We ran r2SCAN+rVV10 on BeF₂ (101̄0) on a rhombohedral Al₂O₃ (011̄2) substrate and found that its work of separation is 2.31 J/m^2, its shortest interfacial contact distance is 1.56 Å and its interface dipole barrier is 1.12 eV.
We ran r²SCAN on La3AuGeS7 in P63 and found that its formation energy from the elements is -1.75 eV/atom.
We ran vdW-DF-C09 on Hf₅S₃Se₅Te₂ in P3m1 (under biaxial strain of +1.5% in the (0001) plane) and found that its density of states within about 0.4 eV of the Fermi energy is 0.206 states/eV per atom.
We ran r²SCAN on Zn₄Pt₁₅Fe in P4/mmm and found that its electronic DOS at the Fermi energy is 0.81 per eV per atom.
We ran r²SCAN on TiAlCa₂Si₂O₉F in P1̄ and found that its computed smallest direct gap is 3.66 eV.
When Co₆SrS₈ in R3̄ is calculated with r2SCAN-L (remark: doubtful: the average over energy may be far from the value at the Fermi level itself, and can even change the other way), the density of states within about 0.4 eV of the Fermi energy is 0.592 states/eV per atom.
When TiO in P1 is calculated with r2SCAN+U, the elastic constant C24 is 7.9 GPa, the elastic constant C25 is -1.9 GPa, the elastic constant C26 is 20.5 GPa, the elastic constant C34 is -9.6 GPa, the elastic constant C35 is 5.9 GPa and the elastic constant C36 is 6.7 GPa.
We ran r²SCAN on SnNiCoHf in F4̄3m and found that its magnetic moment is 0.00 μB/atom.